DFT results

r2SCAN+U+rVV10 run on Tl2WI2Cl4 (space group C2/m) finished: cell volume (Z = 2) = 549.7 Å³, volume per atom = 30.54 Å³